First-principles data

Q: What does r2SCAN+D3(BJ) give for a 2D slab of W2STe3 in Pm, No. 6 (1 layer)?
A: The cleavage energy is 0.2 J m-2.